| formula | symmetry | functional | result |
|---|---|---|---|
| Sc2MnCuAl4 | Amm2 | DFT-PBEsol | mean density of states in a window of roughly ±0.2 eV centred on E_F 0.662 states/eV per atom; spin polarisation of the electronic states near the Fermi level -28.11 %; largest local spin magnetic moment μ_spin 1.992 μB |
| La3Ni2Al3 | Cmcm | DFT-r2SCAN | reflectivity (450 nm) 56 %; reflectivity (550 nm) 58 %; reflectivity (633 nm) 59 %; reflectivity (650 nm) 59 % |